Task: estimate the DFT-PBEsol result for PtInSn (F-43m).
Answer: average linear thermal expansion coefficient at room temperature 11.26 ppm/K, thermodynamic Grüneisen parameter γ_th at room temperature 1.960, heat capacity C_p at room temperature 75.00 J/(mol K) and S at 298.15 K 126.63 J/(mol K)